Computed values

formula, symmetry, functional, result
Ag₂IBr, Fd3̄m, r2SCAN+rVV10, unit cell volume 1649 Å³; number of formula units Z 16
Sn₃MgO₄, P4mm, DFT (LDA), cell volume 133.0 Å³; number of formula units Z 1